DFT results

LiCuNb$_{2}$O$_{6}$ (R3) / r²SCAN+rVV10 / unit cell volume (hexagonal axes, Z = 3) 321.9 Å³ / volume per atom 10.73 Å³